Calculated properties

shannonite (Pb2O(CO3)), free holes / r2SCAN+SOC / S at carrier concentration 1e+18 cm⁻³ and T = 600 K 727 uV/K / S at carrier concentration 1e+19 cm⁻³ and T = 600 K 529 uV/K / S at carrier concentration 1e+20 cm⁻³ and T = 600 K 331 uV/K / S at carrier concentration 1e+21 cm⁻³ and T = 600 K 143 uV/K
emplectite BiCuS2, electrons in the conduction band / r2SCAN+SOC (remark: The undoped crystal's own electrons and holes change the coefficient by 10 μV/K or more up to 10¹⁸ per cm³ at 600 K and up to 10²⁰ at 900 K, and the second set's often at heavier doping and lower temperature too. Those values hang on the gap, and on giving electrons and holes the same relaxation time. r2SCAN usually makes a gap too narrow) / S at carrier concentration 1e+18 cm⁻³ and T = 600 K -437 uV/K / S at carrier concentration 1e+19 cm⁻³ and T = 600 K -489 uV/K / S at carrier concentration 1e+20 cm⁻³ and T = 600 K -307 uV/K / S at carrier concentration 1e+21 cm⁻³ and T = 600 K -140 uV/K
Ba2TeSe (space group Pmmn), electrons in the conduction band / HSE06+SOC / S at carrier concentration 1e+18 cm⁻³ and T = 600 K -579 uV/K / S at carrier concentration 1e+19 cm⁻³ and T = 600 K -382 uV/K / S at carrier concentration 1e+20 cm⁻³ and T = 600 K -194 uV/K / S at carrier concentration 1e+21 cm⁻³ and T = 600 K -59 uV/K
GeOSe (space group P2_1/c), free holes / r2SCAN+SOC / S at carrier concentration 1e+18 cm⁻³ and T = 600 K 733 uV/K / S at carrier concentration 1e+19 cm⁻³ and T = 600 K 534 uV/K / S at carrier concentration 1e+20 cm⁻³ and T = 600 K 337 uV/K / S at carrier concentration 1e+21 cm⁻³ and T = 600 K 148 uV/K
Mg3CdO4 (space group Pmn2_1), free holes / r2SCAN+SOC / S at carrier concentration 1e+18 cm⁻³ and T = 600 K 816 uV/K / S at carrier concentration 1e+19 cm⁻³ and T = 600 K 618 uV/K / S at carrier concentration 1e+20 cm⁻³ and T = 600 K 420 uV/K / S at carrier concentration 1e+21 cm⁻³ and T = 600 K 225 uV/K
Ag2Ga2TeS3 (space group C2), electrons in the conduction band / r2SCAN+SOC / S at carrier concentration 1e+18 cm⁻³ and T = 600 K -351 uV/K / S at carrier concentration 1e+19 cm⁻³ and T = 600 K -168 uV/K / S at carrier concentration 1e+20 cm⁻³ and T = 600 K -54 uV/K
Mg3AsN (space group P4/mbm), electrons / r2SCAN+SOC / S at carrier concentration 1e+18 cm⁻³ and T = 600 K -576 uV/K / S at carrier concentration 1e+19 cm⁻³ and T = 600 K -380 uV/K / S at carrier concentration 1e+20 cm⁻³ and T = 600 K -198 uV/K / S at carrier concentration 1e+21 cm⁻³ and T = 600 K -69 uV/K
Bi4Te3S3 (space group R3m), holes / r2SCAN+SOC (remark: The undoped crystal's own electrons and holes change the coefficient by 10 μV/K or more up to 10¹⁹ per cm³ at 300 K, up to 10²⁰ at 600 K and up to 10²⁰ at 900 K, and the second set's often at heavier doping and lower temperature too. Those values, of which some even have their sign reversed, hang on the gap, and on giving electrons and holes the same relaxation time. r2SCAN usually makes a gap too narrow. HSE06 gives these bands a gap of 0.03 eV) / S at carrier concentration 1e+20 cm⁻³ and T = 600 K 114 uV/K / S at carrier concentration 1e+21 cm⁻³ and T = 600 K 89 uV/K
Ba2DyBiO6 (space group Fm-3m), free holes / HSE06 / S at carrier concentration 1e+18 cm⁻³ and T = 600 K 852 uV/K / S at carrier concentration 1e+19 cm⁻³ and T = 600 K 654 uV/K / S at carrier concentration 1e+20 cm⁻³ and T = 600 K 456 uV/K / S at carrier concentration 1e+21 cm⁻³ and T = 600 K 259 uV/K
In2GeTe4 (space group I-42m), electrons in the conduction band / r2SCAN+SOC (remark: The undoped crystal's own electrons and holes change the coefficient by 10 μV/K or more up to 10¹⁹ per cm³ at 300 K, up to 10²⁰ at 600 K and up to 10²⁰ at 900 K, and the second set's often at heavier doping and lower temperature too. Those values hang on the gap, and on giving electrons and holes the same relaxation time. r2SCAN usually makes a gap too narrow. HSE06 gives these bands a gap of 0.29 eV) / S at carrier concentration 1e+18 cm⁻³ and T = 600 K -39 uV/K / S at carrier concentration 1e+19 cm⁻³ and T = 600 K -63 uV/K / S at carrier concentration 1e+20 cm⁻³ and T = 600 K -125 uV/K / S at carrier concentration 1e+21 cm⁻³ and T = 600 K -44 uV/K
rhombohedral NaNbO3 (space group R3c), electrons in the conduction band / HSE06+SOC / S at carrier concentration 1e+18 cm⁻³ and T = 600 K -737 uV/K / S at carrier concentration 1e+19 cm⁻³ and T = 600 K -539 uV/K / S at carrier concentration 1e+20 cm⁻³ and T = 600 K -345 uV/K / S at carrier concentration 1e+21 cm⁻³ and T = 600 K -174 uV/K
Cs2Pt (space group P6_3/mmc), electrons in the conduction band / r2SCAN+SOC / S at carrier concentration 1e+18 cm⁻³ and T = 600 K -734 uV/K / S at carrier concentration 1e+19 cm⁻³ and T = 600 K -536 uV/K / S at carrier concentration 1e+20 cm⁻³ and T = 600 K -338 uV/K / S at carrier concentration 1e+21 cm⁻³ and T = 600 K -144 uV/K
LiBiPd2O4 (space group P4/nmm), electrons in the conduction band / HSE06+SOC / S at carrier concentration 1e+18 cm⁻³ and T = 600 K -558 uV/K / S at carrier concentration 1e+19 cm⁻³ and T = 600 K -362 uV/K / S at carrier concentration 1e+20 cm⁻³ and T = 600 K -177 uV/K / S at carrier concentration 1e+21 cm⁻³ and T = 600 K -64 uV/K
Nb2O5 (space group P2_1/m), free holes / r2SCAN+SOC / S at carrier concentration 1e+18 cm⁻³ and T = 600 K 792 uV/K / S at carrier concentration 1e+19 cm⁻³ and T = 600 K 594 uV/K / S at carrier concentration 1e+20 cm⁻³ and T = 600 K 397 uV/K / S at carrier concentration 1e+21 cm⁻³ and T = 600 K 210 uV/K
ZrRu3C (space group Pm-3m), free holes / r2SCAN+SOC (remark: The undoped crystal's own electrons and holes change the coefficient by 10 μV/K or more up to 10²¹ per cm³ at 300 K, up to 10²¹ at 600 K and up to 10²¹ at 900 K, and the second set's often at heavier doping and lower temperature too. Those values hang on the overlap, and on giving electrons and holes the same relaxation time. r2SCAN can close a real gap. HSE06 gives these bands no gap) / S at carrier concentration 1e+18 cm⁻³ and T = 600 K 1 uV/K / S at carrier concentration 1e+19 cm⁻³ and T = 600 K 1 uV/K / S at carrier concentration 1e+20 cm⁻³ and T = 600 K 1 uV/K / S at carrier concentration 1e+21 cm⁻³ and T = 600 K 1 uV/K
InB3O6 (space group C2), free holes / r2SCAN+SOC / S at carrier concentration 1e+18 cm⁻³ and T = 600 K 731 uV/K / S at carrier concentration 1e+19 cm⁻³ and T = 600 K 533 uV/K / S at carrier concentration 1e+20 cm⁻³ and T = 600 K 336 uV/K / S at carrier concentration 1e+21 cm⁻³ and T = 600 K 153 uV/K
InGaSb2 (space group I-42d), electrons in the conduction band / r2SCAN+SOC (remark: The undoped crystal's own electrons and holes change the coefficient by 10 μV/K or more up to 10¹⁸ per cm³ at 600 K and up to 10¹⁹ at 900 K, and the second set's often at heavier doping and lower temperature too. Those values hang on the gap, and on giving electrons and holes the same relaxation time. r2SCAN usually makes a gap too narrow. HSE06 gives these bands a gap of 0.39 eV) / S at carrier concentration 1e+18 cm⁻³ and T = 600 K -117 uV/K / S at carrier concentration 1e+19 cm⁻³ and T = 600 K -145 uV/K
Bi(CO3)F (space group P-62m), electrons / r2SCAN+SOC / S at carrier concentration 1e+18 cm⁻³ and T = 600 K -656 uV/K / S at carrier concentration 1e+19 cm⁻³ and T = 600 K -458 uV/K / S at carrier concentration 1e+20 cm⁻³ and T = 600 K -264 uV/K / S at carrier concentration 1e+21 cm⁻³ and T = 600 K -110 uV/K
Sr8P5F (space group I-4), electrons / HSE06+SOC / S at carrier concentration 1e+18 cm⁻³ and T = 600 K -465 uV/K / S at carrier concentration 1e+19 cm⁻³ and T = 600 K -272 uV/K / S at carrier concentration 1e+20 cm⁻³ and T = 600 K -114 uV/K / S at carrier concentration 1e+21 cm⁻³ and T = 600 K -29 uV/K
Bi2TeI (space group R-3m), electrons / HSE06+SOC / S at carrier concentration 1e+18 cm⁻³ and T = 600 K 11 uV/K / S at carrier concentration 1e+19 cm⁻³ and T = 600 K 9 uV/K / S at carrier concentration 1e+20 cm⁻³ and T = 600 K -12 uV/K / S at carrier concentration 1e+21 cm⁻³ and T = 600 K -39 uV/K
C8H8Cl2N4Zn (space group Ccce), holes / r2SCAN+SOC / S at carrier concentration 1e+18 cm⁻³ and T = 600 K 732 uV/K / S at carrier concentration 1e+19 cm⁻³ and T = 600 K 533 uV/K / S at carrier concentration 1e+20 cm⁻³ and T = 600 K 336 uV/K / S at carrier concentration 1e+21 cm⁻³ and T = 600 K 145 uV/K
black P (space group Cmce), holes / r2SCAN+SOC (remark: The undoped crystal's own electrons and holes change the coefficient by 10 μV/K or more up to 10¹⁹ per cm³ at 300 K, up to 10¹⁹ at 600 K and up to 10²⁰ at 900 K, and the second set's often at heavier doping and lower temperature too. Those values, of which some even have their sign reversed, hang on the gap, and on giving electrons and holes the same relaxation time. r2SCAN can close a real gap. HSE06 gives these bands a gap of 0.41 eV) / S at carrier concentration 1e+18 cm⁻³ and T = 600 K -9 uV/K / S at carrier concentration 1e+19 cm⁻³ and T = 600 K 62 uV/K / S at carrier concentration 1e+20 cm⁻³ and T = 600 K 80 uV/K
MgZn2-type HfAl2, electrons in the conduction band / HSE06+SOC / S at carrier concentration 1e+21 cm⁻³ and T = 600 K -34 uV/K
ScPSe4 (space group P-1), electrons / r2SCAN+SOC (remark: The undoped crystal's own electrons and holes change the coefficient by 10 μV/K or more up to 10¹⁸ per cm³ at 900 K, and the second set's often at heavier doping and lower temperature too. Those values hang on the gap, and on giving electrons and holes the same relaxation time. r2SCAN usually makes a gap too narrow. HSE06 gives these bands a gap of 1.72 eV) / S at carrier concentration 1e+18 cm⁻³ and T = 600 K -614 uV/K / S at carrier concentration 1e+19 cm⁻³ and T = 600 K -416 uV/K / S at carrier concentration 1e+20 cm⁻³ and T = 600 K -222 uV/K / S at carrier concentration 1e+21 cm⁻³ and T = 600 K -62 uV/K